Simulation summary

At the DFT-PBEsol level, TiTaC2 in R-3m shows a cell volume (hexagonal axes) of 250.9 Å³, a number of formula units Z of 6 and a volume per atom of 10.45 Å³.
At the r2SCAN+rVV10 level, orthorhombic F₂I₂Ir in Cmmm shows a conventional cell volume (10 atoms) of 200.1 Å³ and a volume per atom of 20.01 Å³.
According to DFT-r2SCAN, orthorhombic Cu<sub>2</sub>GeS<sub>3</sub> (copper germanium sulfide) in Imm2, no. 44 has a conventional cell volume (12 atoms) of 219.6 Å³ and a volume per atom of 18.30 Å³.
According to DFT-r2SCAN, triclinic Al<sub>35</sub>SbB<sub>12</sub>N<sub>48</sub> in P1, no. 1 has a cell volume V (96 atoms) of 932.2 Å³.
According to r2SCAN+SOC, hexagonal ZrCuIn in P6<sub>3</sub>mc, no. 186 has a unit cell volume of 114.0 Å³ and a number of formula units Z of 2.
At the DFT-PBEsol level, FeNi2 in I4/mmm shows a conventional cell volume of 63.78 Å³, a number of formula units Z of 2 and a volume per atom of 10.63 Å³.
At the PET-MAD-S 1.6 (machine-learned potential) level, tetragonal LiAg<sub>2</sub>TaSe<sub>4</sub> in I-4, no. 82 shows a cell volume V of 419.0 Å³ and a number of atoms in the cell of 16.
According to DFT-r2SCAN, hexagonal TaReIr in P6<sub>3</sub>/mmc, no. 194 has a unit cell volume (Z = 6) of 279.5 Å³.
According to DFT-PBEsol, orthorhombic NiSi<sub>2</sub> (nickel disilicide) in Pnnm, no. 58 has a conventional cell volume of 79.73 Å³ and a number of formula units Z of 2.
At the r2SCAN+D3(BJ) level, TeSe7O18 in R3 shows a unit cell volume (hexagonal axes, Z = 3) of 1014 Å³ and a volume per atom of 12.99 Å³.
At the PET-OMat-S (machine-learned potential) level, tetragonal Ag<sub>2</sub>CuIn in P4/mmm, no. 123 shows a unit-cell volume (Z = 1) of 69.85 Å³.
According to DFT-HSE06, A15 V3Ga in Pm-3n has a cell volume V (Z = 2) of 117.3 Å³.
According to DFT-r2SCAN, cubic Ni<sub>2</sub>P (dinickel phosphide) in Fm-3m, no. 225 has a unit cell volume (Z = 4) of 140.8 Å³ and a volume per atom of 11.74 Å³.
At the HSE12s level, Hf2Zr4B3C in C2 shows a conventional cell volume (20 atoms) of 330.1 Å³.
At the PET-OMat-S (machine-learned potential) level, tetragonal HfO<sub>2</sub> (hafnium oxide) in P4<sub>2</sub>/nmc, no. 137 shows a conventional cell volume of 67.49 Å³ and a number of formula units Z of 2.
At the DFT-r2SCAN level, orthorhombic HoRhGe in Pnma, no. 62 shows a unit-cell volume (Z = 4) of 220.4 Å³ and a volume per atom of 18.37 Å³.